{"compound": "Mn₃Cr₂Ge₃O₁₂ garnet", "method": "r2SCAN+U", "C11 [GPa]": 251, "C12 [GPa]": 100, "C44 [GPa]": 63.2}
{"compound": "La₂Pt₈B", "space_group": "Amm2", "method": "r2SCAN", "C11 [GPa]": 306, "C12 [GPa]": 152, "C13 [GPa]": 125, "C22 [GPa]": 225, "C23 [GPa]": 138, "C33 [GPa]": 256}